compound, symmetry, functional, result
HgInTeI, P3m1, r2SCAN+SOC, valence spin splitting 65 meV; valence spin splitting coefficient α 0.69 eV Å; conduction spin splitting 27 meV; conduction spin splitting coefficient α 0.87 eV Å
HfZrN2IBr, Pm, r2SCAN meta-GGA, theoretical band gap 2.15 eV